First-principles data

r²SCAN predicts that Ca2F6Pb (space group P-6, #174) has a unit cell volume (Z = 1) of 118.2 Å³.